First-principles data

Cs2PbSnI6 [No. 123] by PBE => unit-cell volume 513.2 Å³, number of formula units Z 1, volume per atom 51.32 Å³
Sb4SeS5 [No. 8] by PBEsol+D3 => unit cell volume 471.3 Å³, number of atoms in the cell 20
cobalt monotelluride (CoTe) [No. 87] by SevenNet-l3i5 (machine-learned potential) => volume of the conventional unit cell 307.8 Å³, number of atoms in the cell 16, volume per atom 19.24 Å³
ReSSe [No. 160] by rev-vdW-DF2 => unit cell volume (hexagonal axes) 168.5 Å³, number of atoms in the cell 9, volume per atom 18.72 Å³
InSb2S4I [C2/m] by r2SCAN => cell volume 426.7 Å³, number of atoms in the cell 16
Sr2FeTiO6 [No. 225] by r2SCAN+U => volume of the unit cell 469.2 Å³, number of atoms in the cell 40, volume per atom 11.73 Å³
Rb2LuInF6 [No. 87] by r2SCAN+rVV10 => cell volume V (Z = 2) 389.8 Å³
Ga4PAs2Sb [No. 25] by r2SCAN => unit cell volume 188.0 Å³, number of formula units Z 1
FeCo4ZnO8 [R3m] by MACE-MPA-0 (machine-learned potential) => unit cell volume (hexagonal axes) 435.6 Å³, number of atoms in the cell 42
Cs2HfI4Br2 [P42/mnm] by r2SCAN+rVV10 => volume of the conventional unit cell (18 atoms) 730.8 Å³, volume per atom 40.60 Å³
AgGaTe2 [I-42d] by optB88-vdW => cell volume (Z = 4) 516.5 Å³
TlFeSe2 [No. 12] by HSE06 (remark: not the ground state; doubtful: it relaxed to a cell whose proportions differ from the given one's by over 8%) => cell volume V 420.0 Å³, number of atoms in the cell 16
Pr3Si2S8Br [No. 15] by r2SCAN => unit-cell volume 1346 Å³, number of formula units Z 4, volume per atom 24.03 Å³
Cu6Al6Si11P20Se4 [No. 1] by HSE06 => volume of the conventional unit cell 899.1 Å³, number of formula units Z 1, volume per atom 19.13 Å³
BaCaPBr [No. 160] by r2SCAN+rVV10 => volume of the unit cell (hexagonal axes, Z = 3) 378.5 Å³
C14H4Br6N4 [No. 2] by r2SCAN+D3(BJ)-ATM+SOC => cell volume 427.6 Å³, number of formula units Z 1
NiFeCr4S8 [No. 216] by MACE-MPA-0 (machine-learned potential) (remark: not the ground state) => cell volume 942.2 Å³, number of atoms in the cell 56
Na2MgHfO4 [No. 10] by r2SCAN => cell volume V 91.92 Å³, number of atoms in the cell 8
cubic Pt3Al by MACE-MPA-0 (machine-learned potential) => volume of the conventional unit cell (Z = 1) 60.38 Å³
K3RbSeTe4 [No. 160] by MACE-MPA-0 (machine-learned potential) => conventional cell volume (hexagonal axes) 1226 Å³, number of formula units Z 3, volume per atom 45.41 Å³
CrZn6Ga6 [No. 12] by r2SCAN => cell volume (Z = 2) 415.3 Å³
K4Na2Pd(HIO6)2·8H2O [P-1] by r2SCAN => conventional cell volume (Z = 1) 506.2 Å³, volume per atom 10.77 Å³
LaNi2PN [Cmcm] by SOGGA11 => cell volume (Z = 4) 281.3 Å³
Ga8Se3S5 [No. 8] by r2SCAN+D3(BJ) => volume of the conventional unit cell 723.1 Å³, number of atoms in the cell 32